Fd-3m LiZn(111) on P6/mmm TaB2(10-12), fit 4 / r2SCAN+rVV10 / shortest distance across: 2.16 Å / contact potential: -1.12 eV
Sr2NiRuGa6 (C2/m, no. 12) / r2SCAN / bulk modulus: 80 GPa